According to r2SCAN, orthorhombic Si2ZrTiO8 (Cmm2) has a theoretical band gap of 2.24 eV.
At the rev-vdW-DF2 level, In2CF2 (R-3m) shows a theoretical band gap of 0.00 eV.
According to HSE06, triclinic Cu2HgSiS2Se2 (P1) has a theoretical band gap of 1.31 eV.
According to HSE06, monoclinic Sn3GeSe4 (Pm) has a theoretical band gap of 0.95 eV.
According to r²SCAN+rVV10, ZrSeTe (P21/m) (at 8 GPa) has a theoretical band gap of 0.00 eV.
At the r2SCAN level, monoclinic BaCm(PO4)2 (C2/c) shows a theoretical band gap of 0.00 eV.
At the HISS level, Pd4Ni5 (I4/mmm) shows a theoretical band gap of 0.00 eV.
According to LC-ωPBE, Na3WO4Cl (P4/nmm) (on the r2SCAN structure) has a theoretical band gap of 11.76 eV.
At the HSE06 level, BSF (P21/m) shows a theoretical band gap of 4.08 eV.
According to r²SCAN+rVV10, orthorhombic WSi2 (Pnma) (+0.8% (001) biaxial strain) has a theoretical band gap of 0.00 eV. In the lab, WSi2 (hexagonal, P6222) shows a band gap of 0.4 eV (film, from temperature dependence of resistivity, resistivity versus temperature).
At the B3LYP level, monoclinic RuAsSe (P2_1) shows a theoretical band gap of 2.15 eV.
At the HSE06 level, C12H12BiCl3N2 (P-1) shows a theoretical band gap of 4.31 eV.